## triclinic Ag<sub>2</sub>CdSSnTe<sub>3</sub> (#1)
r2SCAN meta-GGA results
bulk modulus K: 43 GPa

## monoclinic P<sub>6</sub>Sc<sub>5</sub>Ti (#12)
r2SCAN meta-GGA results
bulk modulus K: 109 GPa

## hexagonal CoN<sub>2</sub>Re (#194)
r2SCAN meta-GGA results
bulk modulus K: 249 GPa

## orthorhombic GaLiSSe (#24)
PET-MAD-S 1.6+D3(BJ) (machine-learned potential) results
bulk modulus K: 44 GPa

## orthorhombic dinickel silicide (#63)
r2SCAN meta-GGA results
bulk modulus K: 222 GPa
experiment: Ni2Si (Pbnm, Pnma): bulk modulus 147 GPa (third-order Birch-Murnaghan fit to 75 GPa, X-ray diffraction)

## MoSeTe (Pm)
rVV10 results
bulk modulus K: 41 GPa

## monoclinic Ba<sub>3</sub>P<sub>4</sub>Si<sub>2</sub> (#15)
r²SCAN+rVV10 results
bulk modulus K: 47 GPa

## orthorhombic Ge<sub>8</sub>La<sub>4</sub>Ni<sub>3</sub> (#25)
r2SCAN meta-GGA results
bulk modulus K: 89 GPa

## cubic Ca<sub>4</sub>Rh<sub>7</sub>Sb<sub>6</sub> (#229)
r2SCAN meta-GGA results
bulk modulus K: 108 GPa

## monoclinic CCo<sub>2</sub>Ge<sub>2</sub>Zr<sub>2</sub> (#12)
r2SCAN meta-GGA results
bulk modulus K: 167 GPa

## monoclinic Cs<sub>2</sub>S<sub>6</sub>Sc<sub>2</sub>Zr (#12)
r²SCAN+rVV10 results
bulk modulus K: 44 GPa

## antiperovskite manganese nickel nitride
r2SCAN meta-GGA results
bulk modulus K: 137 GPa

## Ga2TeS (Cm)
r²SCAN+D3(BJ) results
bulk modulus K: 29 GPa

## trigonal KO<sub>6</sub>RuTe (#149)
r2SCAN meta-GGA results
bulk modulus K: 59 GPa

## orthorhombic Ag<sub>5</sub>Ca<sub>12</sub>Mg (#71)
r2SCAN meta-GGA results
bulk modulus K: 27 GPa

## BiScTe3 (C2/c)
r²SCAN+D4 results
bulk modulus K: 26 GPa

## monoclinic Bi<sub>5</sub>CuS<sub>8</sub> (#5)
r²SCAN+rVV10 results
bulk modulus K: 52 GPa

## tetragonal GaIn<sub>2</sub>Rh<sub>2</sub>Ru (#139)
GGA-PBEsol results
bulk modulus K: 189 GPa

## monoclinic Cd<sub>3</sub>SSe<sub>2</sub> (#9)
r²SCAN+rVV10 results
bulk modulus K: 57 GPa

## LaPdZn2 (Cmcm)
r2SCAN meta-GGA results
bulk modulus K: 77 GPa

## MgZr3Ir2NiZn2 (Amm2)
r2SCAN meta-GGA results
bulk modulus K: 142 GPa

## monoclinic Ge<sub>2</sub>O<sub>7</sub>SrZr (#5)
r2SCAN meta-GGA results
bulk modulus K: 119 GPa

## tetragonal Ge<sub>2</sub>Mn<sub>2</sub>Sm (#139)
r2SCAN meta-GGA results
bulk modulus K: 84 GPa

## tetragonal AgAlGeO<sub>4</sub> (#82)
PET-OMAD-S (machine-learned potential) results
bulk modulus K: 76 GPa